According to PBE+U, GdPdCd4 (space group Cmcm) has a unit-cell volume of 556.6 Å³, a number of atoms in the cell of 24 and a volume per atom of 23.19 Å³.

According to DFT-PBEsol, hexagonal Rh2Zn4GeSi (space group P-6m2, No. 187) has a unit-cell volume of 116.8 Å³, a number of atoms in the cell of 8 and a volume per atom of 14.60 Å³.

According to DFT-r2SCAN, tetragonal La2CuN2 (space group I4/mmm, No. 139) has a unit-cell volume of 173.9 Å³, a number of atoms in the cell of 10 and a volume per atom of 17.39 Å³.

At the rVV10 level, monoclinic Ga4TeSeS2 (space group Cm, No. 8) shows a unit-cell volume of 415.6 Å³, a number of atoms in the cell of 16 and a volume per atom of 25.97 Å³.

At the DFT-r2SCAN level, trigonal RbK5P2 (space group P3m1, No. 156) shows a unit-cell volume of 286.8 Å³ and a number of formula units Z of 1.

At the DFT-r2SCAN level, orthorhombic TaNiSi (space group Pnma, No. 62) shows a unit-cell volume (Z = 4) of 158.8 Å³.

According to DFT-r2SCAN, tetragonal SrZn2SnGe (space group I4mm, No. 107) has a unit-cell volume of 225.0 Å³ and a number of atoms in the cell of 10.

According to PET-MAD-S 1.6 (machine-learned potential), tetragonal SnGaSbS4 (space group I-4m2, No. 119) has a unit-cell volume (14 atoms) of 311.2 Å³.

According to DFT-PBEsol, rhombohedral Ru4Sn3Si (space group R3, No. 146) has a unit-cell volume (hexagonal axes) of 383.5 Å³ and a number of formula units Z of 3.

At the DFT-r2SCAN level, monoclinic MnFeO2(OH)2 (space group P21, No. 4) shows a unit-cell volume of 132.8 Å³ and a number of formula units Z of 2.

According to GFN1-xTB (tight binding), rhombohedral Al4P2AsSb (space group R3m, No. 160) has a unit-cell volume (hexagonal axes, 24 atoms) of 532.4 Å³.

According to AM05, tetragonal RbAgC2 (space group P4/mmm, No. 123) has a unit-cell volume of 108.8 Å³ and a number of formula units Z of 1.

At the DFT-PBEsol level, monoclinic Cd3Hg3S4Se2 (space group Cm, No. 8) shows a unit-cell volume (Z = 2) of 629.8 Å³.

According to DFT-PBEsol, tetragonal SrPb4 (space group I4/mmm, No. 139) has a unit-cell volume (Z = 2) of 344.7 Å³ and a volume per atom of 34.47 Å³.

At the DFT-PBEsol level, AlCo2Ga (space group Fm-3m) shows a unit-cell volume of 181.3 Å³, a number of formula units Z of 4 and a volume per atom of 11.33 Å³.

According to DFT-r2SCAN, orthorhombic Ba3AlSb3 (space group Cmce, No. 64) has a unit-cell volume (56 atoms) of 2195 Å³.

According to DFT-PBE, trigonal ordered Sn0.5Ge0.5 (space group P3m1, No. 156) has a unit-cell volume (8 atoms) of 240.1 Å³.

According to DFT-r2SCAN, tetragonal KCu2As4 (space group I4/mmm, No. 139) has a unit-cell volume (Z = 2) of 312.2 Å³.

According to HSEsol, rhombohedral HfZrTiN2 (space group R3m, No. 160) has a unit-cell volume (hexagonal axes) of 192.5 Å³ and a number of atoms in the cell of 15.

At the DFT-r2SCAN level, tetragonal HfTiMn2Cu8Ga4 (space group I4/mmm, No. 139) shows a unit-cell volume of 432.0 Å³ and a number of formula units Z of 2.

According to vdW-DF3-opt2, orthorhombic Mg2LaYPd2Si4 (space group C222, No. 21) has a unit-cell volume of 369.7 Å³ and a number of formula units Z of 2.

At the GFN1-xTB (tight binding) level, CuPt-ordered In2PAs (space group R3m) shows a unit-cell volume (hexagonal axes, 12 atoms) of 326.8 Å³.

At the vdW-DF level, ZrTe2 (space group P-3m1) shows a unit-cell volume (Z = 1) of 101.9 Å³.

At the DFT-PBEsol level, orthorhombic TiTaCo2Si2 (space group Pmn21, No. 31) shows a unit-cell volume of 153.4 Å³ and a number of atoms in the cell of 12.

According to r²SCAN+U, NdFeO3 (space group Pnma) has a unit-cell volume (Z = 4) of 238.8 Å³.

According to rMS-RPBEl, cubic Co7Al (space group Fm-3m, No. 225) has a unit-cell volume of 357.6 Å³ and a number of atoms in the cell of 32.

According to SCAN, D019 Fe3Sn (space group P63/mmc, No. 194) has a unit-cell volume (Z = 2) of 111.8 Å³.

According to DFT (LDA), orthorhombic Al3Ga2P3Se3 (space group Pmm2, No. 25) has a unit-cell volume of 238.9 Å³ and a number of atoms in the cell of 11.

According to DFT-r2SCAN, cubic Y3Au3Sb4 (space group I-43d, No. 220) has a unit-cell volume (40 atoms) of 972.4 Å³.

At the DFT (LDA) level, rock-salt cadmium sulphide shows a unit-cell volume of 156.0 Å³, a number of formula units Z of 4 and a volume per atom of 19.50 Å³.

According to DFT-r2SCAN, RbKRuF6 (space group P312) has a unit-cell volume (9 atoms) of 181.1 Å³.

According to DFT-r2SCAN, Fe8Rh3Pd2Ni3 (space group Amm2) (remark: doubtful: it relaxed to a cell whose proportions differ from the given one's by over 8%) has a unit-cell volume (32 atoms) of 408.6 Å³.